DFT results

crystal & space group & case & functional & remark & result \\
\hline
Al2SiTe & I-42d & Si self-interstitial, in the growth limit that most favours this defect & r2SCAN+rVV10 with HSE06 band edges & - & formation energy at the VBM for charge state +3 2.21 eV; formation energy at the VBM for charge state +2 1.52 eV; formation energy at the VBM for charge state +1 2.14 eV; formation energy at the VBM for charge state 0 3.10 eV \\
CaAuAg & Imma & - & DFT-PBEsol & - & min. optical phonon freq. at Γ (imag. as negative) 52.91 cm-1; electron-phonon coupling constant λ 0.403; electron mean free path at 300 K 8.733 nm \\
CoPtTeO6 & P4_2nm & - & DFT-HSE06 & - & largest absolute integrated magnetization in any Co atomic sphere 2.59 μB \\
InGaI6 & C2 & - & rVV10 & without LO-TO splitting & highest Γ-point phonon frequency 161 cm-1 \\
Pd2AsTe & P-6m2 & - & OFR2 & - & V/N 19.3 Å³ per atom \\
CaLa2As2 & P4/mbm & - & r2SCAN+D3(BJ) & - & formation enthalpy -1.47 eV per atom \\
cerium sulfide iodide & Pbca & - & r2SCAN+rVV10 & - & shortest Ce–S bond length 2.83 Å; shortest Ce–I bond length 3.27 Å \\
VMo6 & R-3m & - & DFT-r2SCAN & - & Re(ε) at 633 nm -1.4; Im(ε) at 633 nm 30 \\